DFT results

Ag6InGa12 in R-3m, rhombohedral was studied in r²SCAN, where its bandwidth of hyperbolic dispersion equals 0.00 eV and its average interband contribution to Im(ε) in the 800–2500 nm range equals 98.
Within r²SCAN, Mg2ScNb3N6 in C2/m, monoclinic is found to have a bandwidth of hyperbolic dispersion of 0.71 eV and an average interband contribution to Im(ε) in the 800–2500 nm range of 14.
Ca2Mg3Cu in P6_3/mmc, hexagonal was studied in r²SCAN, where its bandwidth of hyperbolic dispersion equals 0.00 eV and its average interband contribution to Im(ε) in the 800–2500 nm range equals 38.
Within r²SCAN, LiBa3Os2O9 in P63/mmc is found to have a bandwidth of hyperbolic dispersion of 0.13 eV and an average interband contribution to Im(ε) in the 800–2500 nm range of 2.3.
Ga6AlSn in P4/mmm, tetragonal was studied in r²SCAN, where its bandwidth of hyperbolic dispersion equals 0.00 eV and its average interband contribution to Im(ε) in the 800–2500 nm range equals 85.
Co5Zn2AlB2 in P4/mbm, tetragonal was studied in r²SCAN, where its bandwidth of hyperbolic dispersion equals 0.00 eV and its average interband contribution to Im(ε) in the 800–2500 nm range equals 29.
Within r2SCAN+rVV10, AgBi2 in C2/m is found to have a bandwidth of hyperbolic dispersion of 0.00 eV and an average interband contribution to Im(ε) in the 800–2500 nm range of 30.
Ru in R-3m, rhombohedral was studied in r²SCAN, where its bandwidth of hyperbolic dispersion equals 0.00 eV and its average interband contribution to Im(ε) in the 800–2500 nm range equals 69.
RhPt2Ga2 in P-3m1, trigonal was studied in r²SCAN, where its bandwidth of hyperbolic dispersion equals 0.00 eV and its average interband contribution to Im(ε) in the 800–2500 nm range equals 25.
ZrNb2B6 in P6/mmm, hexagonal was studied in r²SCAN, where its bandwidth of hyperbolic dispersion equals 0.00 eV and its average interband contribution to Im(ε) in the 800–2500 nm range equals 31.
Within r²SCAN, Ba2SrAu3 in P-3m1, trigonal is found to have a bandwidth of hyperbolic dispersion of 0.00 eV and an average interband contribution to Im(ε) in the 800–2500 nm range of 11.
Y3PtAg2In3 in P-62m, hexagonal was studied in r²SCAN, where its bandwidth of hyperbolic dispersion equals 0.00 eV and its average interband contribution to Im(ε) in the 800–2500 nm range equals 28.